{"formula": "In₂Ag₂SeS₃", "sg": "C2", "case": "biaxial ε∥ = +1%, (001) plane", "xc": "DFT-HSE06", "longest S–neighbour distance in the first coordination sphere [Å]": 2.597, "ε⊥ (normal to the (001) plane) [%]": -1.208}
{"formula": "Nb₃TaS₈", "sg": "Imm2", "xc": "r2SCAN+D3(BJ)", "longest S–neighbour distance in the first coordination sphere [Å]": 2.491}